DFT results

MgAlO5P [P21/c, #14] / r2SCAN / vibrational entropy S_vib at T = 50 K 4.8 J/(mol K) / vibrational entropy S_vib at T = 100 K 23.2 J/(mol K) / vibrational entropy S_vib at T = 200 K 69.6 J/(mol K) / vibrational entropy S_vib at T = 298 K 113.6 J/(mol K) / vibrational entropy S_vib at T = 600 K 219.2 J/(mol K) / vibrational entropy S_vib at T = 1000 K 311.2 J/(mol K)